First-principles data

r2SCAN+rVV10 gives Tl3TmSb2Se6 (#12) a unit cell volume of 674.6 Å³ and a number of atoms in the cell of 24. r2SCAN predicts that VRu2Ir (#63) has a unit cell volume of 217.1 Å³ and a number of atoms in the cell of 16. PBEsol gives InAu2ZnGa (#156) a unit cell volume (5 atoms) of 97.99 Å³. PET-OMat-S (machine-learned potential) predicts that TiNbSiGe (#8) has a unit cell volume (8 atoms) of 129.5 Å³ and a volume per atom of 16.19 Å³. BLYP gives fcc iron (#225) (remark: not the ground state; doubtful: the cell isn't fully relaxed) a unit cell volume of 44.67 Å³ and a number of atoms in the cell of 4. PBEsol gives Ca2Hf2SiCl5 (Immm) a unit cell volume (Z = 2) of 444.1 Å³. Stillinger-Weber (force field) predicts that CdSe (cadmium selenide) (#136) has a unit cell volume of 241.0 Å³ and a number of atoms in the cell of 8. r2SCAN+rVV10 gives NaAg2AuCl8 (#10) a unit cell volume of 303.7 Å³ and a number of atoms in the cell of 12.